| Compound | Space group | Case | Theory | Theoretical energy gap [eV] | experimental value |
|---|---|---|---|---|---|
| CoPS | Pmn2_1 | +1% uniaxial strain parallel to [100] | DFT-LDA | 0.15 | unstrained CoPS (pyrite-type derivative, tetragonal): band gap 0.4 eV (298 K) |